With GGA-PBEsol, we obtain for hexagonal HfB2 a unit cell volume (3 atoms) of 29.26 Å³.

With GGA-PBEsol, we obtain for Nb4Co3Ni3Al2 (Pm) a unit cell volume (12 atoms) of 155.6 Å³ and a volume per atom of 12.97 Å³.

Calculations on Al2LaZn3 (P6/mmm) with r²SCAN yield a cell volume V (Z = 1) of 111.5 Å³.

With r²SCAN, we obtain for PtZnIn2 (P63/mmc) a volume of the conventional unit cell of 154.7 Å³, a number of formula units Z of 2 and a volume per atom of 19.34 Å³.

With SevenNet-l3i5 (machine-learned potential), we obtain for trirutile-type Li2TiF6 a unit cell volume (Z = 2) of 201.9 Å³.

With r²SCAN, we obtain for Pt2Mo-type VNi2 (Immm) a conventional cell volume (6 atoms) of 66.77 Å³ and a volume per atom of 11.13 Å³.

Calculations on Mg5ZnO6 (P31m) with rigid-ion Morse (force field) yield a volume of the unit cell of 143.9 Å³, a number of formula units Z of 1 and a volume per atom of 11.99 Å³.

With r²SCAN+rVV10, we obtain for ZrZnAl2 (P4/mmm) a unit cell volume (4 atoms) of 66.40 Å³ and a volume per atom of 16.60 Å³.

With r²SCAN, we obtain for AlB2P2Sb (P3m1) a conventional cell volume of 100.9 Å³ and a number of formula units Z of 1.

Calculations on Na2MgHgF6 (R3) with r²SCAN+SOC yield a unit cell volume (hexagonal axes) of 396.8 Å³ and a number of formula units Z of 3.

With r²SCAN, we obtain for MgNb2O6 (R3) a unit-cell volume (hexagonal axes) of 330.5 Å³ and a number of atoms in the cell of 27.

With r²SCAN, we obtain for La2Ru3Ir (R-3m) a unit cell volume (hexagonal axes) of 340.4 Å³, a number of atoms in the cell of 18 and a volume per atom of 18.91 Å³.

Calculations on CSi5 (P-6m2) with GFN1-xTB (tight binding) yield a unit cell volume (Z = 2) of 219.1 Å³ and a volume per atom of 18.26 Å³.

With r²SCAN, we obtain for FeCr3S6 (R-3) a volume of the conventional unit cell (hexagonal axes, 30 atoms) of 524.1 Å³.

With r²SCAN+U, we obtain for LiCuO2 (Fd-3m) a volume of the conventional unit cell (Z = 16) of 546.6 Å³.

With r²SCAN+rVV10, we obtain for Pt2Ge (I4/mmm) a cell volume (6 atoms) of 98.58 Å³.